Simulation summary

Ta2Se/BiOCl monolayer was studied in r2SCAN+rVV10 with HSE06 band edges (remark: this method failed a lab check: a barrier's change between two contacts, against spectra), where its Schottky barrier to the valence band equals 3.798 eV.

Within r2SCAN with HSE06 band edges, crystalline AgNi on amorphous HfO2 with 2 O/nm² between them (remark: a learned potential made the glass; doubtful) is found to have a Schottky barrier to the valence band of 2.984 eV.